Calculated properties

Q: What does PBE+D3(BJ) give for the vanadium tungsten sulfide VW3S8 in #44?
A: The conventional cell volume is 410.4 Å³ and the number of formula units Z is 2.

Q: What does DFT (r2SCAN) give for brannerite-type ZnV2O6 in C2/m?
A: The cell volume V (Z = 2) is 200.3 Å³.

Q: What does DFT (LDA) give for the tantalum niobium hafnium carbide Ta3NbHf2C6 in #156?
A: The conventional cell volume (12 atoms) is 134.5 Å³.

Q: What does DFT (r2SCAN) give for hexagonal H3O3Tb?
A: The volume of the conventional unit cell (Z = 2) is 121.4 Å³ and the volume per atom is 8.670 Å³.